First-principles data

monoclinic MgSnGe2O6 in C2/c by r2SCAN => electron occupation of the 5s subshell per tin atom 1.6, tin 5s band centre (filled states only, valence band top at zero) -3.70 eV, electron occupation of the 5p subshell per tin atom 1.1, tin 5p band centre (filled states only, valence band top at zero) -3.47 eV, electron occupation of the 4s subshell per germanium atom 0.5, germanium 4s band centre (filled states only, valence band top at zero) -8.90 eV
SrFe2Si2 in Fddd by r2SCAN => electron occupation of the 3d subshell per iron atom 7.0, DOS-weighted average of E − EF over occupied Fe 3d states -2.19 eV, electron occupation of the 3p subshell per silicon atom 3.3, DOS-weighted average of E − EF over occupied Si 3p states -2.89 eV
monoclinic C10H10Cl2N2O4 in P21/c by r2SCAN+rVV10 => electron occupation of the 2p subshell per carbon atom 2.5, carbon 2p band centre (filled states only, valence band top at zero) -6.07 eV, electron occupation of the 1s subshell per hydrogen atom 0.6, hydrogen 1s band centre (filled states only, valence band top at zero) -6.95 eV, electron occupation of the 2p subshell per oxygen atom 4.7, oxygen 2p band centre (filled states only, valence band top at zero) -4.55 eV
hexagonal La-Pd-In compound LaPdIn in P-62m by r2SCAN => electron occupation of the 5d subshell per lanthanum atom 2.1, DOS-weighted average of E − EF over occupied La 5d states -2.16 eV, electron occupation of the 4f subshell per lanthanum atom 0.2, DOS-weighted average of E − EF over occupied La 4f states -1.66 eV, electron occupation of the 4d subshell per palladium atom 9.2, DOS-weighted average of E − EF over occupied Pd 4d states -3.21 eV
Ag7Au3Sb in P3m1 by r2SCAN => electron occupation of the 5p subshell per antimony atom 3.7, DOS-weighted average of E − EF over occupied Sb 5p states -4.10 eV
orthorhombic Ni4GaSi (nickel gallium silicide) in Pmc21 by r2SCAN => electron occupation of the 3d subshell per nickel atom 8.9, DOS-weighted average of E − EF over occupied Ni 3d states -2.12 eV, electron occupation of the 4s subshell per gallium atom 1.2, DOS-weighted average of E − EF over occupied Ga 4s states -7.67 eV, electron occupation of the 4p subshell per gallium atom 2.6, DOS-weighted average of E − EF over occupied Ga 4p states -4.29 eV
orthorhombic Ba-Mg compound Ba4Mg in Cmme by r2SCAN => electron occupation of the 5p subshell per barium atom 6.0, DOS-weighted average of E − EF over occupied Ba 5p states -14.71 eV
Y2Mo3Ge4 in Pnma by r2SCAN => electron occupation of the 4d subshell per yttrium atom 2.2, DOS-weighted average of E − EF over occupied Y 4d states -2.98 eV, electron occupation of the 4d subshell per molybdenum atom 5.4, DOS-weighted average of E − EF over occupied Mo 4d states -2.47 eV, electron occupation of the 4s subshell per germanium atom 1.3, DOS-weighted average of E − EF over occupied Ge 4s states -9.48 eV
Ti3VIn2 in P-3m1 by r2SCAN => electron occupation of the 5p subshell per indium atom 2.7, DOS-weighted average of E − EF over occupied In 5p states -2.65 eV
tetragonal Ca-Pt-Al-Sn compound Ca2Pt4AlSn3 in P-4m2 by r2SCAN => electron occupation of the 5p subshell per tin atom 3.0, DOS-weighted average of E − EF over occupied Sn 5p states -3.55 eV
monoclinic LuGeO3Cl in C2/m by r2SCAN => electron occupation of the 4p subshell per germanium atom 0.9, germanium 4p band centre (filled states only, valence band top at zero) -4.12 eV, electron occupation of the 2p subshell per oxygen atom 5.0, oxygen 2p band centre (filled states only, valence band top at zero) -2.13 eV, electron occupation of the 3p subshell per chlorine atom 5.4, chlorine 3p band centre (filled states only, valence band top at zero) -1.96 eV
YSc7 in Immm by r2SCAN => electron occupation of the 4d subshell per yttrium atom 2.3, DOS-weighted average of E − EF over occupied Y 4d states -0.97 eV, electron occupation of the 3d subshell per scandium atom 1.8, DOS-weighted average of E − EF over occupied Sc 3d states -0.86 eV
orthorhombic Ca-La-Pt-Au compound CaLaPtAu in Amm2 by r2SCAN => electron occupation of the 5d subshell per gold atom 9.7, DOS-weighted average of E − EF over occupied Au 5d states -5.01 eV
C18H10Br2N2O2S in C2/c by r2SCAN+rVV10 => electron occupation of the 2p subshell per nitrogen atom 3.5, nitrogen 2p band centre (filled states only, valence band top at zero) -3.23 eV, electron occupation of the 3p subshell per sulfur atom 1.7, sulfur 3p band centre (filled states only, valence band top at zero) -7.23 eV, electron occupation of the 4p subshell per bromine atom 5.0, bromine 4p band centre (filled states only, valence band top at zero) -2.20 eV
La2Au3Al in Fmmm by r2SCAN => electron occupation of the 5d subshell per lanthanum atom 2.2, DOS-weighted average of E − EF over occupied La 5d states -2.56 eV, electron occupation of the 4f subshell per lanthanum atom 0.2, DOS-weighted average of E − EF over occupied La 4f states -1.99 eV, electron occupation of the 5d subshell per gold atom 9.6, DOS-weighted average of E − EF over occupied Au 5d states -4.89 eV
orthorhombic Ni-Pd-Ga compound NiPdGa in Pnma by r2SCAN => electron occupation of the 4p subshell per gallium atom 2.3, DOS-weighted average of E − EF over occupied Ga 4p states -3.79 eV
monoclinic RbGeVTe3 in P21/m by r2SCAN+rVV10 => electron occupation of the 4p subshell per rubidium atom 6.0, rubidium 4p band centre (filled states only, valence band top at zero) -12.08 eV, electron occupation of the 4s subshell per germanium atom 1.7, germanium 4s band centre (filled states only, valence band top at zero) -7.92 eV, electron occupation of the 4p subshell per germanium atom 2.4, electron occupation of the 3d subshell per vanadium atom 3.8
monoclinic CsTiI3 (cesium titanium iodide) in C2/c by r2SCAN+U+rVV10 => electron occupation of the 5p subshell per cesium atom 6.0, cesium 5p band centre (filled states only, valence band top at zero) -8.73 eV, electron occupation of the 3d subshell per titanium atom 2.7, titanium 3d band centre (filled states only, valence band top at zero) -1.10 eV, electron occupation of the 5p subshell per iodine atom 5.5, iodine 5p band centre (filled states only, valence band top at zero) -2.69 eV
orthorhombic IrPdGe2 (iridium palladium germanide) in Pmc21 by r2SCAN => electron occupation of the 5d subshell per iridium atom 8.1, DOS-weighted average of E − EF over occupied Ir 5d states -3.30 eV, electron occupation of the 4d subshell per palladium atom 9.2, DOS-weighted average of E − EF over occupied Pd 4d states -3.88 eV, electron occupation of the 4s subshell per germanium atom 1.4, DOS-weighted average of E − EF over occupied Ge 4s states -9.23 eV
orthorhombic AgMnAuO4 (silver manganese gold oxide) in Imma by r2SCAN+U => electron occupation of the 4d subshell per silver atom 9.8, silver 4d band centre (filled states only, valence band top at zero) -2.03 eV, electron occupation of the 3d subshell per manganese atom 4.8, manganese 3d band centre (filled states only, valence band top at zero) -4.27 eV, electron occupation of the 5d subshell per gold atom 8.9, gold 5d band centre (filled states only, valence band top at zero) -4.61 eV
Ca2Pd3InGa4 in P-4m2 by r2SCAN => electron occupation of the 4d subshell per palladium atom 9.3, DOS-weighted average of E − EF over occupied Pd 4d states -3.40 eV, electron occupation of the 5s subshell per indium atom 1.0, DOS-weighted average of E − EF over occupied In 5s states -6.27 eV, electron occupation of the 5p subshell per indium atom 2.3, DOS-weighted average of E − EF over occupied In 5p states -3.54 eV
orthorhombic CrSeBr in Pmmn by r2SCAN+rVV10 => electron occupation of the 3d subshell per chromium atom 4.7, chromium 3d band centre (filled states only, valence band top at zero) -2.19 eV, electron occupation of the 4p subshell per selenium atom 4.6, selenium 4p band centre (filled states only, valence band top at zero) -2.84 eV, electron occupation of the 4p subshell per bromine atom 5.4, bromine 4p band centre (filled states only, valence band top at zero) -2.80 eV
trigonal LiCu2Se2 (lithium copper selenide) in P-3m1 by r2SCAN => electron occupation of the 3d subshell per copper atom 9.7, DOS-weighted average of E − EF over occupied Cu 3d states -2.33 eV, electron occupation of the 4p subshell per selenium atom 5.0, DOS-weighted average of E − EF over occupied Se 4p states -3.38 eV
rhombohedral Hf-Be compound Hf2Be17 in R-3m by r2SCAN => electron occupation of the 5d subshell per hafnium atom 2.9, DOS-weighted average of E − EF over occupied Hf 5d states -2.40 eV